First-principles data

[r2SCAN] Cu3Lu2RuSi4 [P-4m2, No. 115]: energy of formation = -0.6 eV/atom
[r2SCAN] CaAu2Ga2 [I4/mmm]: states at the Fermi level per eV per atom of its element (Ca 3d) = 0.40, states at the Fermi level per eV per atom of its element (Au 5d) = 0.12, states at the Fermi level per eV per atom of its element (Ga 4s) = 0.061, states at the Fermi level per eV per atom of its element (Ga 4p) = 0.52
[r2SCAN+D3(BJ)] I3Sc [R-3, No. 148], nanosheet, 2 monolayers: cleavage energy = 0.2 J/m2
[r2SCAN, from the optical spectrum] Ca3InO4 [Pm-3m, No. 221]: plasma energy of the free electrons = 3.24 eV
[r2SCAN] B2 YbZn [Pm-3m], (111) surface, ending in half a plane of Zn over Yb: tensile surface stress averaged over directions = 0.8 N/m
[HSE06] AlCu2GaTe4 [I-4, No. 82]: mean electron mass = 0.23 m_e
[PBE0] m-HfO2, aluminum–vacancy defect pair (AlHf–VO): binding energy (positive if they attract) (Al_Hf(0) + v_O(+2) → Al_Hf–v_O(+2)) = 0.95 eV, binding energy (positive if they attract) (Al_Hf(-1) + v_O(+2) → Al_Hf–v_O(+1)) = 1.26 eV, binding energy (positive if they attract) (Al_Hf(-1) + v_O(+1) → Al_Hf–v_O(0)) = 0.62 eV, binding energy (positive if they attract) (Al_Hf(-1) + v_O(0) → Al_Hf–v_O(-1)) = 0.06 eV, binding energy (positive if they attract) (Al_Hf(-1) + v_O(-1) → Al_Hf–v_O(-2)) = -0.21 eV
[r2SCAN] B2Ba2O6Sr [R-3m, No. 166], for T = 300 K: lattice thermal conductivity = 1.5 W/(m K), isotopically pure lattice thermal conductivity = 1.5 W/(m K), lattice thermal conductivity in 100 nm grains = 1.3 W/(m K), lattice thermal diffusivity = 0.78 mm²/s, isochoric heat capacity = 1.97 MJ/(m³ K), heat capacity weighted anharmonic linewidth percent of frequency = 5.0
[r2SCAN] Zr2RuGe2 [P4/mbm], (100) surface, 9.7 Å film: mean distance to the nearest neighbour = 2.619 Å, distance between the film's outermost nuclei = 8.838 Å, shortest distance between two atoms = 2.476 Å
[r2SCAN] CuLiO4Pd [Imma, No. 74]: energy above hull = 0.0 meV/atom, cohesive energy = 3.97 eV/atom, density = 5.48 g/cm³
[r2SCAN] InIr2Zn [Fm-3m, No. 225]: mean Bader charge (Ir) = -0.78 e, mean Bader charge (Zn) = 0.63 e, mean Bader charge (In) = 0.94 e
[PET-OMAD-S (machine-learned potential)] Cl6Mg2Pb [P-31m, No. 162]: volume = 25 Å³/atom